Simulation summary

## trigonal Re2VS4Se2 (P3m1, #156)
rMGGAC results
remark: doubtful: the cells may be in different spin or electronic states, so their differences needn't come from the stated change
magnetic moment: 0.25 μB/formula unit

## NiAsS (P213)
DFT-r2SCAN results
remark: the magnetic order is undecided
magnetic moment: 0.56 μB per formula unit

## trigonal LiTlAs2O6 (P-3, #147)
r²SCAN+rVV10 results
magnetic moment per formula unit: 0.00 μB

## orthorhombic HfPdSi (Pnma, #62)
DFT-r2SCAN results
total magnetic moment per formula unit: 0.00 μB